DFT results

Mo3B4 (Immm) was studied in isotropic Eliashberg theory in r2SCAN, where its Tc (isotropic Migdal–Eliashberg) equals 12.2 K.